Simulation summary

According to DFT-r2SCAN, SrTa3O8 (Amm2) has a unit cell volume (Z = 2) of 318.2 Å³. At the DFT-PBE level, Hf2NbO6 (P-3m1) shows a unit cell volume of 96.64 Å³, a number of formula units Z of 1 and a volume per atom of 10.74 Å³. At the DFT-r2SCAN level, Sr2AlSbO6 (Fm-3m) shows a unit cell volume of 469.2 Å³ and a number of atoms in the cell of 40. At the r2SCAN+U level, SnV6O12 (I4/m) shows a unit cell volume of 860.3 Å³ and a number of atoms in the cell of 76. According to DFT-r2SCAN, Al1 Mo2 (P6_3/mmc, #194) has a unit cell volume (Z = 2) of 91.47 Å³. At the DFT-r2SCAN level, As1 O5 Ta1 (Pnma, #62) shows a unit cell volume (Z = 4) of 441.6 Å³ and a volume per atom of 15.77 Å³. According to SevenNet-0 (machine-learned potential), Cu1 Nb1 O3 (R-3c, #167) has a unit cell volume (hexagonal axes) of 343.8 Å³ and a number of formula units Z of 6. According to BEEF-vdW, Ge1 Ir1 (Pnma, #62) has a unit cell volume (8 atoms) of 129.6 Å³. According to OFR2, Ge1 P1 W2 (Cmm2, #35) has a unit cell volume (8 atoms) of 115.8 Å³. According to r2SCAN+SOC, Au1 Cu1 V3 (I4mm, #107) has a unit cell volume of 136.2 Å³ and a number of formula units Z of 2. At the r2SCAN+U level, Mn3O4 (I41/a) shows a unit cell volume (Z = 4) of 313.3 Å³. According to DFT-r2SCAN, Bi1 Li1 Se1 Sr2 (P4/nmm, #129) has a unit cell volume of 303.3 Å³, a number of formula units Z of 2 and a volume per atom of 30.33 Å³.